Compound; Space group; Functional; Remark; Energy of the lowest non-ferromagnetic order relative to the ferromagnetic state [meV per magnetic atom]
V3As2O9; P4bm, tetragonal; r2SCAN+U; the magnetic order is undecided; -6